Calculated properties

1. zinc cyanamide (P6<sub>3</sub>/mmc): LDA conventional cell volume (Z = 2) 81.10 Å³, volume per atom 10.14 Å³
2. Ba<sub>6</sub>F<sub>2</sub>NO<sub>3</sub> (C2/m): GGA-PBEsol unit cell volume 505.4 Å³, number of formula units Z 2
3. Al<sub>5</sub>Cu<sub>3</sub> (P2/m): PET-MAD-S 1.6 (machine-learned potential) unit-cell volume 111.7 Å³, number of atoms in the cell 8
4. hafnium titanate (P4/nbm): GGA-PBEsol volume of the unit cell 122.7 Å³, number of atoms in the cell 12